Calculated properties

BeGa2N2 [Cm, #8] by DFT (r2SCAN) => mass per unit volume 5.21 g/cc, E_coh 4.33 eV/atom
dravite (NaMg3Al6Si6O18(BO3)3(OH)4) by r2SCAN shifted to the HSE06 gap => n_∞ 1.59, high-frequency dielectric constant 2.54, refractive index n (λ = 589 nm) 1.60, birefringence Δn at long wavelengths 0.004, double refraction for 589 nm light 0.004, Abbe value 89; vs expt.: refractive index 1.65 (dravite, at 589 nm, single value), size of the birefringence 0.018 (dravite tourmaline)
Sc2MgPd4Ga [P4/mmm, #123] by DFT (r2SCAN) (remark: metallic, and in good metals electrons carry most of the heat) => B/G 3.64, speed of longitudinal sound waves 4.70 km/s, transverse acoustic velocity 2.11 km/s, Debye sound velocity v_D 2.38 km/s, Debye temperature T_D 279 K, κ_L,min 0.77 W m-1 K-1
Rb3CdF6 [P2_1/c, #14] by DFT (r2SCAN) => density of electronic states at ε_F 0.83 per eV per atom
BaFe8As4 [I4/m, #87] by DFT (r2SCAN) => formation energy -0.27 eV/atom
CsFeO2 [P212121] by hybrid DFT (HSE06) => computed bandgap energy 4.77 eV
(0001) Co4Ni3 surface [P6_3/m, #176], thickness t = 5.9 Å by DFT (r2SCAN) => surface formation energy 2.23 J/m2
Cu2InBS4 [I-4, #82], free carriers (electrons) by HSE06+SOC => Seebeck coefficient at 600 K and a carrier concentration of 1e+18 cm⁻³ -408 μV/K, Seebeck coefficient at 600 K and a carrier concentration of 1e+19 cm⁻³ -218 μV/K, Seebeck coefficient at 600 K and a carrier concentration of 1e+20 cm⁻³ -81 μV/K
Sb3AsS6 [Pmc21], electrons by r2SCAN+SOC (remark: The undoped crystal's own electrons and holes change the coefficient by 10 μV/K or more up to 10¹⁸ per cm³ at 900 K, and the second set's often at heavier doping and lower temperature too. Those values hang on the gap, and on giving electrons and holes the same relaxation time. r2SCAN usually makes a gap too narrow. HSE06 gives these bands a gap of 1.42 eV) => Seebeck coefficient at 300 K and a carrier concentration of 1e+18 cm⁻³ -444 μV/K, Seebeck coefficient at 300 K and a carrier concentration of 1e+19 cm⁻³ -250 μV/K, Seebeck coefficient at 300 K and a carrier concentration of 1e+20 cm⁻³ -91 μV/K, Seebeck coefficient at 300 K and a carrier concentration of 1e+21 cm⁻³ -26 μV/K
P63/mmc Be(0001) on Pbcn CaNb2O6(100) by r2SCAN+rVV10 with HSE06 band edges (remark: this method failed a lab check: a barrier's change between two metals on one substrate) => n-type Schottky barrier 4.47 eV, p-type Schottky barrier 0.814 eV
Ga2SiO4F2 [Pnma] by DFT (r2SCAN) => volume 10.3 Å^3/atom
ErZnGa [P6_3mc, #186] by DFT (r2SCAN) => B_0 85 GPa
Na3Au5S4 [R-3m, #166] by DFT (r2SCAN) => total magnetic moment per atom 0.00 μ_B/atom
sulvanite-type copper tantalum sulfide, free carriers (electrons) by HSE06+SOC => Seebeck coefficient at 300 K and a carrier concentration of 1e+18 cm⁻³ -637 μV/K, Seebeck coefficient at 300 K and a carrier concentration of 1e+19 cm⁻³ -439 μV/K, Seebeck coefficient at 300 K and a carrier concentration of 1e+20 cm⁻³ -245 μV/K, Seebeck coefficient at 300 K and a carrier concentration of 1e+21 cm⁻³ -85 μV/K
zirconium diphosphide [Pnma, #62], free holes by r2SCAN+SOC (remark: The undoped crystal's own electrons and holes change the coefficient by 10 μV/K or more up to 10²¹ per cm³ at 300 K, up to 10²¹ at 600 K and up to 10²¹ at 900 K, and the second set's often at heavier doping and lower temperature too. Those values, of which some even have their sign reversed, hang on the overlap, and on giving electrons and holes the same relaxation time. r2SCAN can close a real gap. HSE06 gives these bands no gap) => Seebeck coefficient at 600 K and a carrier concentration of 1e+20 cm⁻³ -8 μV/K, Seebeck coefficient at 600 K and a carrier concentration of 1e+21 cm⁻³ -1 μV/K
SrFe2O6 [P-31m] by DFT (PBEsol) => B_0 113 GPa